Calculated properties

* monoclinic ordered In0.25Ga0.5Al0.25P in C2/m, on the lattice of InGa2AlAs4: HSE calculated bandgap energy 0.00 eV
* hexagonal SrAu5 in P6/mmm: PBEsol + SOC intraband plasma frequency Ωp 5.1 eV, rms Fermi velocity 0.79 ×10⁶ m/s, N_↑(EF) + N_↓(EF) 0.33 per eV per atom, Eliashberg coupling constant λ 0.35, transport electron-phonon coupling constant 0.35, energy below which phonons contribute 50% of the transport coupling constant λtr 6.4 meV
* trigonal CoAuSn2 in P-3m1: r²SCAN volume per atom 19.3 Å³/atom
* Ta6NbRu2 in C2/m: r²SCAN tantalum 5d occupation number per atom 4.0, EF-referenced center of mass of the occupied Ta 5d partial DOS -2.27 eV, niobium 4d occupation number per atom 4.2, EF-referenced center of mass of the occupied Nb 4d partial DOS -2.48 eV, ruthenium 4d occupation number per atom 7.2, EF-referenced center of mass of the occupied Ru 4d partial DOS -3.14 eV
* monoclinic ordered Sc0.25In0.75N in Cm: r²SCAN volume per atom 15.3 Å³/atom
* C36H30As2N2O4Pd in P-1: r2SCAN+rVV10 formation energy relative to the convex hull 294 meV per atom, cohesive energy per atom 5.06 eV atom⁻¹, calculated density 1.74 g/cc
* Cu2MgGeSe4 in I-42m: OFR2 (remark: doubtful: the gap is so narrow that the bands may be inverted) electron band mass 0.06 mₑ
* orthorhombic Pd2PtGe in Fmmm: r²SCAN volume per atom 15.0 Å³/atom
* triclinic Al17O21N3 in P1, Fe_Al defect, site 1a at 0.0 1.0 0.51, in the growth that favours it most: r2SCAN with HSE06 band edges formation energy at the VBM for charge state 0 2.45 eV, formation energy at the VBM for charge state -1 5.13 eV, formation energy at the VBM for charge state -2 10.70 eV
* cubic Ba2FeRuO6 in Fm-3m, at 300 K: r2SCAN+U wavenumber below which vibrational modes carry 50% of the heat current 81 cm-1, wavenumber below which vibrational modes carry 90% of the heat current 254 cm-1
* tetragonal SrGaN in P4/nmm, (1 1 0) surface: r²SCAN surface energy σ 0.51 J m-2
* monoclinic Rb2RuCl4F2 in C2/m: r2SCAN+rVV10 shifted to the HSE06 gap n(0) 1.77, high-frequency relative permittivity 3.13, refractive index at a wavelength of 589 nm 1.82, birefringence in the long-wavelength limit 0.145, Δn at 589 nm 0.178, threshold energy for direct absorption of 1 per micrometer 3.48 eV
* Ir4Sb5Te3 in R3, interstitial H: r²SCAN single-atom hydrogen binding energy in the host 0.03 eV, V(host + one H atom) − V(host) 3.8 Å³, H-induced change in net cell magnetic moment (one atom added) 0.00 μ_B
* cubic Sn6SiO8 in F-43m: HSE lattice parameter along the a axis 10.38 angstrom, calculated density 5.159 g/cc, average nearest-neighbor distance 1.935 angstrom, minimum first-shell coordination distance d_min of Si 1.650 angstrom, maximum first-shell Si–neighbour separation r_max 1.650 angstrom
* cubic NiHfF6 in Fm-3m, (2 1 0) surface, outermost layer F (out of NiHfF4), subsurface a half layer of F, NiHfF3 (out of NiHfF4) and 2 F, from the bulk band edges: r2SCAN+U surface electron affinity (EA) 3.83 eV
* BaSrMgNbO6 in F-43m: r²SCAN electronic density of states at the Fermi level N(EF) 0.38 per eV per atom
* orthorhombic NbCoAl in Amm2: r²SCAN electronic density of states at the Fermi level N(EF) 0.78 per eV per atom
* matlockite-type lead bromofluoride: GGA-PBEsol B0 47 GPa
* tetragonal Hf2TaSi2 in P4/mbm: r²SCAN avg. Bader charge (Hf) 1.38 e, avg. Bader charge (Ta) 0.30 e, avg. Bader charge (Si) -1.53 e
* tetragonal Sr2Zn4GaSn3 in P-4m2: r²SCAN ε1 at 633 nm 8.3, imaginary permittivity ε″ at 633 nm 22
* monoclinic Ca2Pd2In3 in C2/m: r²SCAN volume per atom 22.9 Å³/atom
* orthorhombic YMgInAl in Pmmm: r²SCAN yttrium 4d occupation number per atom 2.6, EF-referenced center of mass of the occupied Y 4d partial DOS -1.81 eV, indium 5s occupation number per atom 1.2, EF-referenced center of mass of the occupied In 5s partial DOS -5.75 eV, indium 5p occupation number per atom 2.5, EF-referenced center of mass of the occupied In 5p partial DOS -2.49 eV
* trigonal MgZn4O5 in P3m1: r²SCAN wavenumber ν̃ of the most intense IR line 397 cm-1, IR intensity of the most intense mode 1605 km/mol, total integrated IR intensity 5064 km/mol, highest polar LO phonon frequency 648 cm-1
* MgO2 in Pa-3, (110) surface, ending in O over Mg2O2, from the bulk band edges: r²SCAN E_vac − E_VBM 6.39 eV
* monoclinic ordered Sn1.5Ge0.5S3 in P21/m: r2SCAN+rVV10 formation energy relative to the convex hull 86 meV per atom, cohesive energy per atom 3.69 eV atom⁻¹, calculated density 4.35 g/cc, ΔHf (incl. SOC) -0.396 eV atom⁻¹
* tetragonal MgTl2SiTe4 in I-42m: GGA-PBEsol calculated minimum direct band gap 0.416 eV
* triclinic C26H6F10N2 in P-1: HSE calculated minimum direct band gap 3.53 eV, calculated fundamental gap including spin–orbit effects 3.48 eV
* monoclinic ZrTi6C2N5 in Cm, -3% uniaxial strain along [010]: GGA-PBEsol volume per atom 9.7 Å³/atom
* monoclinic HfNb2Se5Te in Cm: MN12-SX calculated bandgap energy 0.00 eV
* orthorhombic barium hexafluorohafnate in Cmme, H_i defect, in the growth that favours it most: r2SCAN with HSE06 band edges formation energy at the VBM for charge state +1 -3.62 eV, formation energy at the VBM for charge state 0 3.18 eV, formation energy at the VBM for charge state -1 8.80 eV
* monoclinic EuPtTiTe5 in Pm: r²SCAN volume per atom 31.9 Å³/atom
* RbTlGa2F8 in I-4: r²SCAN ab-plane effective electron mass 0.99 mₑ, electron effective mass along the c axis 1.6 mₑ